Calculated properties

r2SCAN meta-GGA run on ScZr4Se8 (R-3m) finished: elastic constant (C11) = 128 GPa, elastic constant (C12) = 30.0 GPa, elastic constant (C13) = 31.3 GPa, elastic constant (C33) = 82.0 GPa, elastic constant (C44) = 34.5 GPa, elastic constant (C14) = -9.7 GPa
r2SCAN+SOC run on orthorhombic niobium oxide trifluoride (Cmcm), p-type conduction finished: Seebeck coefficient at 300 K (doping 1e+18 per cm³) = 655 μV/K, Seebeck coefficient at 300 K (doping 1e+19 per cm³) = 457 μV/K, Seebeck coefficient at 300 K (doping 1e+20 per cm³) = 263 μV/K, Seebeck coefficient at 300 K (doping 1e+21 per cm³) = 90 μV/K
r2SCAN meta-GGA run on tetragonal Ho2ZnSb4 (holmium zinc antimonide) (P-4m2), (110) face finished: work function = 4.2 eV
r2SCAN+SOC run on orthorhombic intermetallic LiSrBi (Pnma), p-type conduction (remark: The undoped crystal's own electrons and holes change the coefficient by 10 μV/K or more up to 10¹⁸ per cm³ at 600 K and up to 10¹⁹ at 900 K, and the second set's often at heavier doping and lower temperature too. Those values hang on the gap, and on giving electrons and holes the same relaxation time. r2SCAN usually makes a gap too narrow) finished: highest power factor over relaxation time (300 K) = 2.9 ×10¹⁰ W/(m K² s), highest power factor over relaxation time (600 K) = 8.7 ×10¹⁰ W/(m K² s), highest power factor over relaxation time (900 K) = 16 ×10¹⁰ W/(m K² s)